DFT results

Ta5Nb2 in I4/mmm by PET-OMAD-S (machine-learned potential) => volume of the unit cell (Z = 2) 246.8 Å³
Ge in Ia-3 by DFT-PBEsol => volume of the unit cell (16 atoms) 335.4 Å³, volume per atom 20.97 Å³